r2SCAN predicts that Ag3IF3 (#12) has an ε″ (interband, 0.5 eV) of 13, an ε″ (interband, 0.75 eV) of 6.1, an ε″ (interband, 1 eV) of 3.1, an ε″ (interband, 1.25 eV) of 3.6, an ε″ (interband, 1.5 eV) of 2.0 and an ε″ (interband, 2 eV) of 3.3. r2SCAN predicts that Sr2AgSn2 (#12) has an ε″ (interband, 0.5 eV) of 11, an ε″ (interband, 0.75 eV) of 8.9, an ε″ (interband, 1 eV) of 9.0, an ε″ (interband, 1.25 eV) of 11, an ε″ (interband, 1.5 eV) of 14 and an ε″ (interband, 2 eV) of 18. r2SCAN gives Sc4Ni2Ga5 (#10) an ε″ (interband, 0.5 eV) of 97, an ε″ (interband, 0.75 eV) of 55, an ε″ (interband, 1 eV) of 39, an ε″ (interband, 1.25 eV) of 30, an ε″ (interband, 1.5 eV) of 22 and an ε″ (interband, 2 eV) of 15. r2SCAN gives Sc2ZrIn3 (#123) an ε″ (interband, 0.5 eV) of 44, an ε″ (interband, 0.75 eV) of 33, an ε″ (interband, 1 eV) of 21, an ε″ (interband, 1.25 eV) of 17, an ε″ (interband, 1.5 eV) of 14 and an ε″ (interband, 2 eV) of 17. r2SCAN gives Heusler PrAg2In an ε″ (interband, 0.5 eV) of 25, an ε″ (interband, 0.75 eV) of 30, an ε″ (interband, 1 eV) of 23, an ε″ (interband, 1.25 eV) of 19, an ε″ (interband, 1.5 eV) of 18 and an ε″ (interband, 2 eV) of 23. r2SCAN gives La2Rh3Ga2 (#63) an ε″ (interband, 3 eV) of 17 and an ε″ (interband, 5 eV) of 8.1. r2SCAN gives Cu2AgAu2Zn2 (#12) an ε″ (interband, 0.5 eV) of 103, an ε″ (interband, 0.75 eV) of 80, an ε″ (interband, 1 eV) of 35, an ε″ (interband, 1.25 eV) of 18, an ε″ (interband, 1.5 eV) of 9.8 and an ε″ (interband, 2 eV) of 4.9. r2SCAN+rVV10 predicts that CeAs (Fm-3m) has an ε″ (interband, 0.5 eV) of 9.8, an ε″ (interband, 0.75 eV) of 4.0, an ε″ (interband, 1 eV) of 2.8, an ε″ (interband, 1.25 eV) of 6.3, an ε″ (interband, 1.5 eV) of 8.5 and an ε″ (interband, 2 eV) of 9.5. r2SCAN gives ThRuSi3 (#107) an ε″ (interband, 3 eV) of 18 and an ε″ (interband, 5 eV) of 13. r2SCAN gives Pd6GaSe2 (I4mm) an ε″ (interband, 3 eV) of 8.1 and an ε″ (interband, 5 eV) of 4.8. r2SCAN gives BaCa2Zn2Si2 (R-3m) an ε″ (interband, 0.5 eV) of 25, an ε″ (interband, 0.75 eV) of 13, an ε″ (interband, 1 eV) of 9.6, an ε″ (interband, 1.25 eV) of 12, an ε″ (interband, 1.5 eV) of 3.9 and an ε″ (interband, 2 eV) of 15. r2SCAN predicts that CeEu2Si4 (Immm) has an ε″ (interband, 3 eV) of 13 and an ε″ (interband, 5 eV) of 9.1. r2SCAN predicts that Sr2Pt2Al (#43) has an ε″ (interband, 3 eV) of 6.7 and an ε″ (interband, 5 eV) of 4.9. r2SCAN predicts that ordered BaMg1.5Cd0.5 (#194) has an ε″ (interband, 3 eV) of 7.2 and an ε″ (interband, 5 eV) of 2.2. r2SCAN gives HfFeIr (Imma) an ε″ (interband, 0.5 eV) of 41, an ε″ (interband, 0.75 eV) of 33, an ε″ (interband, 1 eV) of 34, an ε″ (interband, 1.25 eV) of 31, an ε″ (interband, 1.5 eV) of 33 and an ε″ (interband, 2 eV) of 29. r2SCAN+rVV10 predicts that Sm2Te5 (Cmcm) has an ε″ (interband, 3 eV) of 7.9 and an ε″ (interband, 5 eV) of 11.